V4Ir5Ga [P4/mmm, #123] was studied in r²SCAN, where its Ga 4p electron count per atom (filled states) equals 2.3 and its DOS-weighted average of E − E_F over occupied Ga 4p states equals -5.19 eV.